[r²SCAN] tetragonal Ni2PdVGe2 in P4mm: volume of the unit cell = 79.80 Å³, number of atoms in the cell = 6
[r²SCAN] orthorhombic AlRhLaSi in Cmcm: volume of the unit cell (Z = 4) = 320.5 Å³
[r2SCAN+rVV10] C16H24N2NiO10S2 in P-1: volume of the unit cell = 512.1 Å³, number of formula units Z = 1, volume per atom = 9.310 Å³
[r²SCAN] monoclinic Mg2H7B in C2: volume of the unit cell = 249.6 Å³, number of atoms in the cell = 20
[PBE] rhombohedral Sc2YLaO6 in R32: volume of the unit cell (hexagonal axes, 30 atoms) = 395.0 Å³
[r²SCAN] trigonal HfZnN2 in P3m1: volume of the unit cell (Z = 1) = 48.20 Å³
[TPSS] tetragonal Al2InSb3 in I-4m2: volume of the unit cell (Z = 2) = 380.8 Å³, volume per atom = 31.73 Å³
[r²SCAN] CeAuSn in P63mc: volume of the unit cell (6 atoms) = 152.6 Å³
[PBEsol] tetragonal Ba2SO in P4/mmm: volume of the unit cell = 107.8 Å³, number of formula units Z = 1
[PBEsol] cristobalite-type PNO in I2_12_12_1: volume of the unit cell (Z = 4) = 151.0 Å³
[PBEsol] monoclinic SnSrO2 in P2_1/c: volume of the unit cell (16 atoms) = 270.7 Å³, volume per atom = 16.92 Å³
[r²SCAN] orthorhombic CoLa2O4 in Cmce: volume of the unit cell (Z = 4) = 385.8 Å³, volume per atom = 13.78 Å³
[vdW-DF-cx] MgZn3S2Te2 in R3m: volume of the unit cell (hexagonal axes) = 594.6 Å³, number of formula units Z = 3
[HSEsol] Au: volume of the unit cell (4 atoms) = 67.88 Å³, volume per atom = 16.97 Å³
[optB86b-vdW] orthorhombic SnCuNiPd in Pmmm: volume of the unit cell (Z = 1) = 57.27 Å³, volume per atom = 14.32 Å³
[PBEsol] SnGe8Si3 in P3m1: volume of the unit cell (Z = 1) = 275.0 Å³